Computed values

According to r2SCAN+rVV10, Heusler Pd2TiSn [Fm-3m] has a cohesion energy of 4.95 eV/atom.

According to r²SCAN, BiCdO2Cl [P21/m] has a cohesion energy of 3.45 eV/atom.

At the r2SCAN+rVV10 level, Ba2B10O17 [P-1, #2] shows a cohesion energy of 6.80 eV/atom.

According to r²SCAN, Cu3Au-type CrPt3 has a cohesion energy of 5.47 eV/atom.

At the r²SCAN level, half-Heusler MnNiSb [F-43m] shows a cohesion energy of 3.86 eV/atom.

At the RPA level, A15 Cr3Ga [Pm-3n] (on the r2SCAN structure) shows a cohesion energy of 3.34 eV/atom.

At the r²SCAN level, CrB-type ZrPd shows a cohesion energy of 5.57 eV/atom.

According to r²SCAN, Pb7O4(BO3)Br3 [C2/c] has a cohesion energy of 4.21 eV/atom.